DFT results

| Crystal | Space group | System | Theory | Remark | Result |
|---|---|---|---|---|---|
| orthorhombic rubidium perchlorate | - | hole transport | r²SCAN with spin–orbit coupling | The holes are so heavy that they may hop rather than move in bands, which the calculation assumes | thermopower S with 1e+18 carriers/cm³ at 300 K 833 uV/K; thermopower S with 1e+19 carriers/cm³ at 300 K 634 uV/K; thermopower S with 1e+20 carriers/cm³ at 300 K 436 uV/K; thermopower S with 1e+21 carriers/cm³ at 300 K 241 uV/K |
| NH4AgMoS4 | I-4 | holes | HSE06 with spin–orbit coupling | - | thermopower S with 1e+18 carriers/cm³ at 300 K 715 uV/K; thermopower S with 1e+19 carriers/cm³ at 300 K 517 uV/K; thermopower S with 1e+20 carriers/cm³ at 300 K 319 uV/K; thermopower S with 1e+21 carriers/cm³ at 300 K 121 uV/K |
| w-boron nitride | - | conduction-band electrons | r²SCAN with spin–orbit coupling | - | thermopower S with 1e+18 carriers/cm³ at 300 K -441 uV/K; thermopower S with 1e+19 carriers/cm³ at 300 K -248 uV/K; thermopower S with 1e+20 carriers/cm³ at 300 K -88 uV/K |
| BaSr4O5 | C2/m | conduction-band electrons | r²SCAN with spin–orbit coupling | - | thermopower S with 1e+18 carriers/cm³ at 300 K -500 uV/K; thermopower S with 1e+19 carriers/cm³ at 300 K -308 uV/K; thermopower S with 1e+20 carriers/cm³ at 300 K -140 uV/K; thermopower S with 1e+21 carriers/cm³ at 300 K -39 uV/K |
| ScWN3 | R3c | holes | HSE06 with spin–orbit coupling | - | thermopower S with 1e+18 carriers/cm³ at 300 K 768 uV/K; thermopower S with 1e+19 carriers/cm³ at 300 K 569 uV/K; thermopower S with 1e+20 carriers/cm³ at 300 K 372 uV/K; thermopower S with 1e+21 carriers/cm³ at 300 K 183 uV/K |
| Cd5SeS4 | R3m | hole transport | r²SCAN with spin–orbit coupling | - | thermopower S with 1e+18 carriers/cm³ at 300 K 434 uV/K; thermopower S with 1e+19 carriers/cm³ at 300 K 237 uV/K; thermopower S with 1e+20 carriers/cm³ at 300 K 74 uV/K; thermopower S with 1e+21 carriers/cm³ at 300 K 26 uV/K |
| SnTe | Pnma | electrons | r²SCAN with spin–orbit coupling | The undoped crystal's own electrons and holes change the coefficient by 10 μV/K or more up to 10¹⁸ per cm³ at 300 K, up to 10¹⁹ at 600 K and up to 10¹⁹ at 900 K, and the second set's often at heavier doping and lower temperature too. Those values hang on the gap, and on giving electrons and holes the same relaxation time. r2SCAN usually makes a gap too narrow. HSE06 gives these bands a gap of 0.37 eV | thermopower S with 1e+18 carriers/cm³ at 300 K -412 uV/K; thermopower S with 1e+20 carriers/cm³ at 300 K -69 uV/K; thermopower S with 1e+21 carriers/cm³ at 300 K -32 uV/K |
| RbYTe2 | P6_3/mmc | hole transport | r²SCAN with spin–orbit coupling | - | thermopower S with 1e+18 carriers/cm³ at 300 K 463 uV/K; thermopower S with 1e+19 carriers/cm³ at 300 K 267 uV/K; thermopower S with 1e+20 carriers/cm³ at 300 K 87 uV/K; thermopower S with 1e+21 carriers/cm³ at 300 K 27 uV/K |
| Na2CO3 | C2/m | holes | HSE06 with spin–orbit coupling | - | thermopower S with 1e+18 carriers/cm³ at 300 K 688 uV/K; thermopower S with 1e+19 carriers/cm³ at 300 K 490 uV/K; thermopower S with 1e+20 carriers/cm³ at 300 K 294 uV/K; thermopower S with 1e+21 carriers/cm³ at 300 K 119 uV/K |
| AlTa3(PO4)6 | R3 | electrons | r²SCAN with spin–orbit coupling | The electrons are so heavy that they may hop rather than move in bands, which the calculation assumes | thermopower S with 1e+18 carriers/cm³ at 300 K -705 uV/K; thermopower S with 1e+19 carriers/cm³ at 300 K -506 uV/K; thermopower S with 1e+20 carriers/cm³ at 300 K -309 uV/K; thermopower S with 1e+21 carriers/cm³ at 300 K -119 uV/K |
| Ca2(CO3)F2 | Pbcn | conduction-band electrons | r²SCAN with spin–orbit coupling | - | thermopower S with 1e+18 carriers/cm³ at 300 K -727 uV/K; thermopower S with 1e+19 carriers/cm³ at 300 K -528 uV/K; thermopower S with 1e+20 carriers/cm³ at 300 K -331 uV/K; thermopower S with 1e+21 carriers/cm³ at 300 K -141 uV/K |
| La2Zr2O5S2 | I4/mmm | conduction-band electrons | r²SCAN with spin–orbit coupling | - | thermopower S with 1e+18 carriers/cm³ at 300 K -489 uV/K; thermopower S with 1e+19 carriers/cm³ at 300 K -291 uV/K; thermopower S with 1e+20 carriers/cm³ at 300 K -100 uV/K; thermopower S with 1e+21 carriers/cm³ at 300 K -37 uV/K |
| cadmium(II) sulfide (CdS) | P6_3mc | hole transport | r²SCAN with spin–orbit coupling | - | thermopower S with 1e+18 carriers/cm³ at 300 K 584 uV/K; thermopower S with 1e+19 carriers/cm³ at 300 K 388 uV/K; thermopower S with 1e+20 carriers/cm³ at 300 K 203 uV/K; thermopower S with 1e+21 carriers/cm³ at 300 K 62 uV/K |
| Zn4Se3S | R3m | conduction-band electrons | HSE06 with spin–orbit coupling | - | thermopower S with 1e+18 carriers/cm³ at 300 K -256 uV/K; thermopower S with 1e+19 carriers/cm³ at 300 K -95 uV/K; thermopower S with 1e+20 carriers/cm³ at 300 K -25 uV/K |
| marcasite FeTe2 | Pnnm | holes | r²SCAN with spin–orbit coupling | The undoped crystal's own electrons and holes change the coefficient by 10 μV/K or more up to 10¹⁹ per cm³ at 600 K and up to 10²⁰ at 900 K, and the second set's often at heavier doping and lower temperature too. Those values hang on the gap, and on giving electrons and holes the same relaxation time. r2SCAN usually makes a gap too narrow | thermopower S with 1e+18 carriers/cm³ at 300 K 445 uV/K; thermopower S with 1e+19 carriers/cm³ at 300 K 252 uV/K; thermopower S with 1e+20 carriers/cm³ at 300 K 95 uV/K; thermopower S with 1e+21 carriers/cm³ at 300 K 29 uV/K |
| ZrP2O6F2 | P-3m1 | conduction-band electrons | HSE06 with spin–orbit coupling | - | thermopower S with 1e+18 carriers/cm³ at 300 K -564 uV/K; thermopower S with 1e+19 carriers/cm³ at 300 K -367 uV/K; thermopower S with 1e+20 carriers/cm³ at 300 K -183 uV/K; thermopower S with 1e+21 carriers/cm³ at 300 K -40 uV/K |
| NaLa2TaO6 | P21/c | electrons | r²SCAN with spin–orbit coupling | - | thermopower S with 1e+18 carriers/cm³ at 300 K -682 uV/K; thermopower S with 1e+19 carriers/cm³ at 300 K -484 uV/K; thermopower S with 1e+20 carriers/cm³ at 300 K -291 uV/K; thermopower S with 1e+21 carriers/cm³ at 300 K -120 uV/K |
| CsK(ClO4)2 | R-3m | hole transport | HSE06 with spin–orbit coupling | The holes are so heavy that they may hop rather than move in bands, which the calculation assumes | thermopower S with 1e+18 carriers/cm³ at 300 K 838 uV/K; thermopower S with 1e+19 carriers/cm³ at 300 K 640 uV/K; thermopower S with 1e+20 carriers/cm³ at 300 K 442 uV/K; thermopower S with 1e+21 carriers/cm³ at 300 K 245 uV/K |
| 21R-silicon carbide | - | conduction-band electrons | HSE06 with spin–orbit coupling | - | thermopower S with 1e+18 carriers/cm³ at 300 K -532 uV/K; thermopower S with 1e+19 carriers/cm³ at 300 K -334 uV/K; thermopower S with 1e+20 carriers/cm³ at 300 K -139 uV/K; thermopower S with 1e+21 carriers/cm³ at 300 K -35 uV/K |
| orthorhombic sodium fluoborate | - | conduction-band electrons | HSE06 with spin–orbit coupling | - | thermopower S with 1e+18 carriers/cm³ at 300 K -434 uV/K; thermopower S with 1e+19 carriers/cm³ at 300 K -241 uV/K; thermopower S with 1e+20 carriers/cm³ at 300 K -84 uV/K |
| Ca2TiO4 | Pnma | hole transport | r²SCAN with spin–orbit coupling | - | thermopower S with 1e+18 carriers/cm³ at 300 K 688 uV/K; thermopower S with 1e+19 carriers/cm³ at 300 K 490 uV/K; thermopower S with 1e+20 carriers/cm³ at 300 K 292 uV/K; thermopower S with 1e+21 carriers/cm³ at 300 K 100 uV/K |
| α-quartz GeO2 | P3121 | holes | r²SCAN with spin–orbit coupling | The holes are so heavy that they may hop rather than move in bands, which the calculation assumes | thermopower S with 1e+18 carriers/cm³ at 300 K 840 uV/K; thermopower S with 1e+19 carriers/cm³ at 300 K 641 uV/K; thermopower S with 1e+20 carriers/cm³ at 300 K 443 uV/K; thermopower S with 1e+21 carriers/cm³ at 300 K 243 uV/K |
| yttrium zirconate pyrochlore | - | conduction-band electrons | HSE06 with spin–orbit coupling | - | thermopower S with 1e+18 carriers/cm³ at 300 K -451 uV/K; thermopower S with 1e+19 carriers/cm³ at 300 K -258 uV/K; thermopower S with 1e+20 carriers/cm³ at 300 K -96 uV/K; thermopower S with 1e+21 carriers/cm³ at 300 K -24 uV/K |
| Ba3Ag2S4 | C2/m | hole transport | r²SCAN with spin–orbit coupling | - | thermopower S with 1e+18 carriers/cm³ at 300 K 588 uV/K; thermopower S with 1e+19 carriers/cm³ at 300 K 391 uV/K; thermopower S with 1e+20 carriers/cm³ at 300 K 204 uV/K; thermopower S with 1e+21 carriers/cm³ at 300 K 77 uV/K |
| β-aluminium titanate | Cmcm | conduction-band electrons | HSE06 with spin–orbit coupling | - | thermopower S with 1e+18 carriers/cm³ at 300 K -618 uV/K; thermopower S with 1e+19 carriers/cm³ at 300 K -421 uV/K; thermopower S with 1e+20 carriers/cm³ at 300 K -229 uV/K; thermopower S with 1e+21 carriers/cm³ at 300 K -92 uV/K |
| Ag2HgSnSe2S2 | Fmm2 | conduction-band electrons | HSE06 with spin–orbit coupling | - | thermopower S with 1e+18 carriers/cm³ at 300 K -201 uV/K; thermopower S with 1e+19 carriers/cm³ at 300 K -68 uV/K |
| Mg4ZrN4 | P-1 | conduction-band electrons | r²SCAN with spin–orbit coupling | - | thermopower S with 1e+18 carriers/cm³ at 300 K -373 uV/K; thermopower S with 1e+19 carriers/cm³ at 300 K -186 uV/K; thermopower S with 1e+20 carriers/cm³ at 300 K -56 uV/K |
| yttrium niobate (YNbO4) | P2/c | conduction-band electrons | r²SCAN with spin–orbit coupling | - | thermopower S with 1e+18 carriers/cm³ at 300 K -653 uV/K; thermopower S with 1e+19 carriers/cm³ at 300 K -456 uV/K; thermopower S with 1e+20 carriers/cm³ at 300 K -262 uV/K; thermopower S with 1e+21 carriers/cm³ at 300 K -97 uV/K |
| α-quartz-type gallium orthoarsenate | - | conduction-band electrons | HSE06 with spin–orbit coupling | - | thermopower S with 1e+18 carriers/cm³ at 300 K -384 uV/K; thermopower S with 1e+19 carriers/cm³ at 300 K -195 uV/K; thermopower S with 1e+20 carriers/cm³ at 300 K -59 uV/K |
| Al2Si4O10(O2) | P-1 | holes | HSE06 with spin–orbit coupling | The holes are so heavy that they may hop rather than move in bands, which the calculation assumes | thermopower S with 1e+18 carriers/cm³ at 300 K 779 uV/K; thermopower S with 1e+19 carriers/cm³ at 300 K 581 uV/K; thermopower S with 1e+20 carriers/cm³ at 300 K 382 uV/K; thermopower S with 1e+21 carriers/cm³ at 300 K 174 uV/K |
| Ba2SrGa2As4 | C2/m | conduction-band electrons | r²SCAN with spin–orbit coupling | The undoped crystal's own electrons and holes change the coefficient by 10 μV/K or more up to 10¹⁸ per cm³ at 300 K, up to 10¹⁹ at 600 K and up to 10²⁰ at 900 K, and the second set's often at heavier doping and lower temperature too. Those values hang on the gap, and on giving electrons and holes the same relaxation time. r2SCAN usually makes a gap too narrow. HSE06 gives these bands a gap of 0.44 eV | thermopower S with 1e+18 carriers/cm³ at 300 K -283 uV/K; thermopower S with 1e+19 carriers/cm³ at 300 K -261 uV/K; thermopower S with 1e+20 carriers/cm³ at 300 K -109 uV/K; thermopower S with 1e+21 carriers/cm³ at 300 K -12 uV/K |
| indium(III) phosphate (InPO4) | Pnma | hole transport | r²SCAN with spin–orbit coupling | - | thermopower S with 1e+18 carriers/cm³ at 300 K 719 uV/K; thermopower S with 1e+19 carriers/cm³ at 300 K 521 uV/K; thermopower S with 1e+20 carriers/cm³ at 300 K 324 uV/K; thermopower S with 1e+21 carriers/cm³ at 300 K 139 uV/K |